Calculated properties

Within r2SCAN+rVV10, La8SbP3Te4 (space group R-3m, no. 166) is found to have an average Bader charge of La of 1.59 e, an average Bader charge of Sb of -1.68 e, an average Bader charge of P of -1.88 e and an average Bader charge of Te of -1.35 e.
The (010) surface of beta-TeO2 (space group Pbca) (ending in O over Te, O and O, from the bulk band edges) was studied in HSE, where its VBM depth below vacuum equals 7.66 eV.
Within PET-OMat-S (machine-learned potential), U3Si (space group I4/mcm, no. 140) is found to have a relative total energy (Fmmm phase taken as zero) of 2.03 meV per atom.
SrPtSn (space group P-62m, no. 189) was studied in r²SCAN, where its color coordinate L* equals 78, its colour parameter a* equals -2, its colour coordinate b* equals 9 and its chroma (C*_ab) equals 9.
Within GGA-PBEsol, FeNi4 (space group I4/m, no. 87) is found to have an atomic volume of 10.5 Å³/atom.
Within r²SCAN, ZnGa2Al (space group P4/mmm, no. 123) is found to have a Re ε_r at 633 nm wavelength of -60 and an imaginary part of the dielectric constant at a wavelength of 633 nm of 27.
Within MVS, a two-dimensional crystal of GeO (space group Imm2, no. 44) (2L) is found to have a theoretical smallest valence-to-conduction band gap at the same k-point of 3.022 eV.
Within r2SCAN with HSE06 band edges, a N atom occupying a S lattice site in Sc2O2S (space group P63/mmc, no. 194) is found to have a zero-phonon line for electron capture in charge state 0 of 2.04 eV, a structural relaxation energy after a defect of charge 0 captures an electron of 0.92 eV, a mean energy of the phonons coupled to electron capture by a center of charge 0 of 45 meV, a lower limit of the Huang-Rhys parameter for electron capture at q = 0 of 20.3, a classical NMP barrier (e⁻ capture, initial charge state 0) of 0.34 eV and a vertical emission energy for radiative electron capture by the 0 state of 1.12 eV.